Calculated properties

With r2SCAN+U, we obtain for the rubidium molybdenum fluoride RbMo3F6 (space group C2/m, No. 12) a unit cell volume of 817.6 Å³ and a number of atoms in the cell of 40.
With r2SCAN+rVV10, we obtain for Sc2GeTe4 (space group C2/m, No. 12) a volume of the conventional unit cell of 412.6 Å³ and a number of atoms in the cell of 14.
Calculations on the lithium silver aluminum telluride LiAgAl2Te4 (space group Pc, No. 7) with r²SCAN yield a conventional cell volume (16 atoms) of 487.7 Å³.
Calculations on Ti3Pt2PdIn2Al (space group Amm2, No. 38) with HSE yield a unit-cell volume (18 atoms) of 300.8 Å³.
With r2SCAN+rVV10, we obtain for ScSb3S6 (space group Pnma, No. 62) a volume of the unit cell (Z = 8) of 1887 Å³.
With r²SCAN, we obtain for Mg2Pt3O8 (space group R-3m) a cell volume (hexagonal axes, Z = 3) of 461.0 Å³.
Calculations on CdZn3Se2STe (space group Cmm2) with PBE+D3(BJ) yield a unit cell volume of 793.7 Å³ and a number of formula units Z of 4.
Calculations on Si2GeC (space group P1, No. 1) with r²SCAN yield a volume of the unit cell of 180.7 Å³, a number of atoms in the cell of 12 and a volume per atom of 15.06 Å³.